DFT results

Formula & Symmetry & Method & Remark & Result \\
\hline
Ca2Cu2AsBi & Amm2 & HSEsol & - & volume of the unit cell (12 atoms) 262.7 Å³ \\
ordered BaGe0.5Si0.5 & Pmmn & GGA-PBE & - & volume of the unit cell (8 atoms) 260.6 Å³; volume per atom 32.57 Å³ \\
BaMgY2O5 & Immm & SevenNet-0 (machine-learned potential) & - & volume of the unit cell 256.0 Å³; number of formula units Z 2 \\
Na2LiTlF6 & P2_1/c & r²SCAN & - & volume of the unit cell 250.2 Å³; number of atoms in the cell 20 \\
Cu2AuIn4 & R-3m & r²SCAN & - & volume of the unit cell (hexagonal axes) 432.2 Å³; number of atoms in the cell 21 \\
Y3Sc2AlN6 & P3m1 & GGA-PBE & - & volume of the unit cell 151.2 Å³; number of formula units Z 1 \\
TiNbMoAl2 & P-1 & PET-OMAD-S (machine-learned potential) & - & volume of the unit cell (Z = 2) 158.4 Å³ \\
CdCuAg4 & C2/m & GGA-PBEsol & - & volume of the unit cell 195.2 Å³; number of atoms in the cell 12; volume per atom 16.27 Å³ \\
LaRuCo2 & C2/m & HSE & doubtful & volume of the unit cell (Z = 2) 156.9 Å³ \\
MgTi2 & I4/mmm & r²SCAN & - & volume of the unit cell (6 atoms) 112.9 Å³ \\
Tl3OI & Pm-3m & r2SCAN+rVV10 & - & volume of the unit cell (5 atoms) 145.3 Å³; volume per atom 29.06 Å³ \\
ordered ZnSe0.5S0.5 & P-4m2 & GGA-PBE & - & volume of the unit cell 86.85 Å³; number of atoms in the cell 4 \\
TaMo2 & P-3m1 & LDA & - & volume of the unit cell (Z = 1) 46.94 Å³; volume per atom 15.65 Å³ \\
InGaAs2 & P3m1 & PET-OMAD-S (machine-learned potential) & - & volume of the unit cell 204.1 Å³; number of formula units Z 2 \\
Hf7NbN8 & C2/m & GGA-PBEsol & - & volume of the unit cell (Z = 2) 360.6 Å³ \\
ZrZnAl2 & P4/mmm & PET-OMAD-S (machine-learned potential) & - & volume of the unit cell 65.89 Å³; number of atoms in the cell 4; volume per atom 16.47 Å³ \\
Ga2S2Te & I4_1md & PET-OMAD-S+D3(BJ) (machine-learned potential) & - & volume of the unit cell 469.5 Å³; number of atoms in the cell 20 \\
TaAlW2Mo2 & I4/mmm & PET-OMat-S (machine-learned potential) & - & volume of the unit cell (Z = 4) 387.3 Å³ \\
Pd7Hg & Fm-3m & WC & - & volume of the unit cell 488.5 Å³; number of formula units Z 4 \\
ZrTiMnPd & P4mm & HSE & - & volume of the unit cell (Z = 1) 62.77 Å³; volume per atom 15.69 Å³ \\
FeIr7 & Fm-3m & r²SCAN & not the ground state; doubtful & volume of the unit cell 452.6 Å³; number of formula units Z 4 \\
KZn2BO3Cl2 & R32 & r2SCAN+D3(BJ)-ATM & - & volume of the unit cell (hexagonal axes) 551.0 Å³; number of formula units Z 3 \\
Ti2MoFe & P2/m & EAM (force field) & doubtful: it relaxed to a cell whose proportions differ from the given one's by over 8% & volume of the unit cell 61.59 Å³; number of atoms in the cell 4 \\
GaAl2S3 & C2/m & r2SCAN+D3(BJ) & - & volume of the unit cell 524.8 Å³; number of atoms in the cell 24 \\